DFT results

Calculations on glassy Si0.68La0.26B0.06O0.826N0.676 with r²SCAN+rVV10 (remark: a learned potential made the glass) yield a mean Born charge (B) of 1.90 e, a mean Born charge (La) of 4.01 e, a mean Born charge (N) of -2.40 e, a mean Born charge (O) of -2.08 e and a mean Born charge (Si) of 3.16 e.

Calculations on glassy As26Ge20Se54 with r²SCAN+rVV10 (remark: a learned potential made the glass) yield a mean Born charge (As) of 0.87 e, a mean Born charge (Ge) of 2.26 e and a mean Born charge (Se) of -1.26 e.

Calculations on amorphous Al79Si16Ti5 oxide with r²SCAN+rVV10 (remark: a learned potential made the glass) yield a mean Born charge (Al) of 2.82 e, a mean Born charge (O) of -1.83 e, a mean Born charge (Si) of 3.22 e and a mean Born charge (Ti) of 4.00 e.

Calculations on amorphous As42Ge13Se45 with r²SCAN+rVV10 (remark: a learned potential made the glass) yield a mean Born charge (As) of 0.64 e, a mean Born charge (Ge) of 2.29 e and a mean Born charge (Se) of -1.26 e.